First-principles data

cubic Ba2ZrTaO6 in Fm-3m
functional: r2SCAN
distance to the convex hull: 15 meV per atom
cohesive energy Ec: 6.85 eV/atom
N(EF): 0.20 per eV per atom
γ_band: 4.8 mJ/(mol K²)
density ρ: 7.47 g cm⁻³
formation energy per atom including spin-orbit coupling: -3.373 eV/atom

KHf4CN4 in R-3m
functional: r2SCAN
distance to the convex hull: 6 meV per atom
cohesive energy Ec: 6.89 eV/atom
N(EF): 0.09 per eV per atom
γ_band: 2.1 mJ/(mol K²)
density ρ: 10.39 g cm⁻³
formation energy per atom including spin-orbit coupling: -1.585 eV/atom